Calculated properties

Formula  Symmetry  Case  Functional  Remark  Formation energy [eV per atom]
KBeAcF6  P21/m  -  r²SCAN  -  -3.9
YScPdAg  F-43m  -  r²SCAN  -  -0.6
Sn3Si3Ge8  Cm  -  MACE-MPA-0 (machine-learned potential)  -  0.1
Hf2Zr2C3S  Cmmm  SL with (m, n) = (1, 1)  HSE  doubtful: it includes the strain energy of another functional's geometry  -1.2
K4Zr5O12  P-3m1  -  r²SCAN  -  -3.2
Pu4Cl5F4  I4/m  -  r2SCAN+U  -  -3.1
C4H4O2  P-1  -  r2SCAN+rVV10  -  -0.3
Nb3SnS5Se3  P3m1  -  r2SCAN+rVV10  -  -0.9
HgMn4S2Te3  R3m  -  GGA-PBEsol  not the ground state  -0.1
Ba2SrCl6  P-62m  -  PET-OMat-S (machine-learned potential)  -  -2.7
Cd2STe  I41/amd  -  r²SCAN  -  -0.5
AsTe  Fm-3m  -  r2SCAN+rVV10  -  0.1